Computed values

Al$_3$AgCo$_2$ in P4/mmm, tetragonal / MACE-MPA-0 (machine-learned potential) / conventional cell volume: 78.24 Å³ / number of atoms in the cell: 6 / volume per atom: 13.04 Å³
fcc tungsten / r2SCAN / unit cell volume (4 atoms): 65.15 Å³ / volume per atom: 16.29 Å³
SnZrBa$_2$O$_6$ in P4/mmm, tetragonal / rigid-ion Morse (force field) / volume of the unit cell: 144.3 Å³ / number of atoms in the cell: 10
Ti$_3$Se$_3$S$_2$Te in P1, triclinic / rVV10 / unit cell volume: 204.6 Å³ / number of atoms in the cell: 9
Pd$_6$PaLi in Fm$\bar{3}$m, cubic / r2SCAN / cell volume: 511.7 Å³ / number of atoms in the cell: 32
LaCuO3 in R-3c / LDA / unit cell volume (hexagonal axes, 30 atoms): 333.9 Å³
copper nitride in P6$_3$22, hexagonal / PET-OMat-S (machine-learned potential) / unit cell volume: 88.63 Å³ / number of formula units Z: 2
Ta$_2$Sn$_2$O$_7$ in P2/c, monoclinic / r2SCAN / unit cell volume (22 atoms): 343.0 Å³
SrGeCO in P3m1 / PBE+D3(BJ) / unit cell volume: 64.57 Å³ / number of atoms in the cell: 4 / volume per atom: 16.14 Å³
lead iodate in Pbcn, orthorhombic / r2SCAN+rVV10 / unit cell volume: 554.0 Å³ / number of formula units Z: 4 / volume per atom: 15.39 Å³
hexagonal WSi2 in P6222 / PET-MAD-S 1.6 (machine-learned potential) / cell volume V (9 atoms): 119.3 Å³
RuTiP in P$\bar{6}$2m, hexagonal / MACE-MPA-0 (machine-learned potential) / volume of the conventional unit cell: 123.8 Å³ / number of formula units Z: 3
GaAl3PSb2As in Pm / PET-OMAD-S (machine-learned potential) / volume of the conventional unit cell: 199.9 Å³ / number of formula units Z: 1
MnNiSn4 in I4/mcm / r2SCAN+rVV10 / volume of the conventional unit cell: 484.8 Å³ / number of atoms in the cell: 24 / volume per atom: 20.20 Å³
tetradymite-type Bi$_2$Te$_2$Se / r2SCAN+D3(BJ) / conventional cell volume (hexagonal axes): 494.2 Å³ / number of formula units Z: 3
titanium orthosilicate in Pmn2$_1$, orthorhombic / rigid-ion Morse (force field) / volume of the unit cell (12 atoms): 112.5 Å³
Mg2SnSiN4 in C2 / MACE-MPA-0+D3(BJ) (machine-learned potential) / cell volume: 392.1 Å³ / number of formula units Z: 4
nickel selenide in R$\bar{3}$m, rhombohedral / r2SCAN+rVV10 / volume of the conventional unit cell (hexagonal axes, Z = 6): 212.5 Å³
Cr3W in Immm / r2SCAN / volume of the conventional unit cell: 100.4 Å³ / number of formula units Z: 2
LiSr2AgP2 in P-6m2 / SevenNet-0 (machine-learned potential) / unit-cell volume (Z = 1): 138.6 Å³ / volume per atom: 23.10 Å³
Nb$_2$CaKO$_6$ in Cmmm, orthorhombic / r2SCAN / cell volume V (20 atoms): 253.4 Å³
ZrHfS$_6$ in Pm, monoclinic / r2SCAN+D3 / conventional cell volume: 164.8 Å³ / number of formula units Z: 1
Zn3MoO4 in P-4m2 / r2SCAN+U / conventional cell volume (Z = 2): 199.4 Å³ / volume per atom: 12.46 Å³
PtSSe in Pm, monoclinic / r2SCAN+D3(BJ) / unit cell volume (Z = 4): 239.3 Å³